1. TaRuPt₄ (F4̄3m): PBEsol+DMFT largest long-lived d-shell local moment in the paramagnetic state 0.742 μ_B, largest equal-time local magnetic moment of any d shell 1.706 μ_B, mass enhancement m*/m 1.583
2. MnCo4Te6 (R-3): PBEsol+DMFT (remark: not the ground state) largest long-lived d-shell local moment in the paramagnetic state 3.007 μ_B, largest equal-time local magnetic moment of any d shell 3.254 μ_B